DFT results

At the r²SCAN level, Fr3CsBr4F4 [Amm2] shows a lowest zone-center optical phonon frequency (negative if imaginary) of 26.79 cm^-1.
According to r²SCAN, Cr3CoRh4 [I4/mmm] has a Cr-3d N(EF) per eV per Cr atom of 0.79, a Co-3d N(EF) per eV per Co atom of 0.69 and a Rh-4d N(EF) per eV per Rh atom of 0.66.
According to r²SCAN, Nd3TcO7 [Amm2] (remark: 4f levels left out) has a calculated band gap of 0.53 eV.
At the HSE level, KNaAl2Te2S2 [P4212] shows a calculated band gap of 2.96 eV.